Simulation summary

Sc5Ni4Ga (space group P4/mmm) | PBEsol | volume of the unit cell (Z = 1): 158.2 Å³ | volume per atom: 15.82 Å³
chromium selenide bromide (space group P4_2/mmc, tetragonal) | r2SCAN+rVV10 | volume of the unit cell (Z = 4): 275.3 Å³
barium magnesium antimonide BaMg2Sb2 (space group I4/mmm, tetragonal) | HSEsol | volume of the unit cell (10 atoms): 298.6 Å³
As3 Ga5 N1 Sb1 (space group R3m, rhombohedral) | r2SCAN | volume of the unit cell (hexagonal axes, 30 atoms): 647.7 Å³ | volume per atom: 21.59 Å³
CuGeAs2 (space group I-42d) | optPBE-vdW | volume of the unit cell (Z = 4): 360.7 Å³
Ge1 K1 Sb1 (space group R3m, rhombohedral) | r2SCAN+rVV10 | volume of the unit cell (hexagonal axes): 283.6 Å³ | number of formula units Z: 3
NaLuTe2 (space group R-3m) | PBEsol | volume of the unit cell (hexagonal axes, Z = 3): 356.1 Å³
As1 F5 O1 Rb2 (space group I4mm, tetragonal) | HSE06 | volume of the unit cell (18 atoms): 327.5 Å³
Mo2CuGa (space group Pmmm) | r2SCAN | volume of the unit cell: 57.28 Å³ | number of formula units Z: 1
Ge2 Si2 Ti1 W1 (space group F222, orthorhombic) | AM05 | volume of the unit cell (Z = 4): 342.2 Å³ | volume per atom: 14.26 Å³
B4 Ge1 (space group R-3m, rhombohedral) | MACE-MPA-0 (machine-learned potential) | volume of the unit cell (hexagonal axes, Z = 9): 430.6 Å³ | volume per atom: 9.568 Å³
yttrium lanthanum antimonide Y5La3Sb8 (space group R-3m, rhombohedral) | r2SCAN | volume of the unit cell (hexagonal axes): 1532 Å³ | number of formula units Z: 3 | volume per atom: 31.92 Å³